DFT results

Calculations on trigonal Rh2Pt7 (space group P-31m) with HISS yield a volume of the unit cell of 132.0 Å³ and a number of atoms in the cell of 9. Calculations on hexagonal RuAg (space group P-6m2) with revPBE yield a volume of the unit cell of 32.23 Å³ and a number of formula units Z of 1. With PET-OMat-S (machine-learned potential), we obtain for monoclinic ordered Hf1.5Zr0.5Co2Zn (space group C2) a volume of the unit cell of 312.4 Å³ and a number of atoms in the cell of 20. With PBE+D3(BJ), we obtain for trigonal In4TeSeS2 (space group P3m1) a volume of the unit cell of 232.6 Å³ and a number of formula units Z of 1. Calculations on rhombohedral Sr3Fe2Al7 (space group R-3m) with DFT (PBE) yield a volume of the unit cell (hexagonal axes) of 749.2 Å³ and a number of formula units Z of 3. Calculations on trigonal W2MoSnC4 (space group P3m1) with r²SCAN-L yield a volume of the unit cell (8 atoms) of 106.9 Å³. Calculations on A15 Nb3Al with PET-MAD (a learned potential that was trained on r²SCAN), at its own relaxed structure and not DFT's yield a volume of the unit cell of 140.2 Å³ and a number of formula units Z of 2. Calculations on tetragonal ordered CuIn0.5Ga0.5Se2 (space group I-4) with PET-OMAD-S+D3(BJ) (machine-learned potential) yield a volume of the unit cell (16 atoms) of 352.3 Å³. With PET-OMat-S (machine-learned potential), we obtain for hexagonal LaAlSn (space group P-6m2) a volume of the unit cell (3 atoms) of 80.25 Å³. With DFT (PBEsol), we obtain for tetragonal Mo2IrRh (space group P4/mmm) a volume of the unit cell of 57.58 Å³, a number of atoms in the cell of 4 and a volume per atom of 14.39 Å³. Calculations on hexagonal NaO (space group P6_3/mmc) with DFT (LDA) yield a volume of the unit cell (8 atoms) of 92.46 Å³ and a volume per atom of 11.56 Å³. With rSCAN, we obtain for rhombohedral ordered Si0.5Ge0.25Sn0.25 (space group R3m) a volume of the unit cell (hexagonal axes) of 292.6 Å³ and a number of atoms in the cell of 12. Calculations on orthorhombic Au2In (space group Cmcm) with MACE-MPA-0 (machine-learned potential) (remark: doubtful: it relaxed to a cell whose proportions differ from the given one's by over 8%) yield a volume of the unit cell (12 atoms) of 253.8 Å³. With DFT (PBEsol), we obtain for Ba5Bi3 (space group P63/mcm) a volume of the unit cell of 697.0 Å³ and a number of atoms in the cell of 16. With PET-MAD-S 1.6 (machine-learned potential), we obtain for rhombohedral GaAlNAs (space group R3m) a volume of the unit cell (hexagonal axes) of 187.4 Å³ and a number of atoms in the cell of 12. Calculations on InAuO (space group Cmme) with DFT (PBEsol) yield a volume of the unit cell of 236.6 Å³ and a number of formula units Z of 4.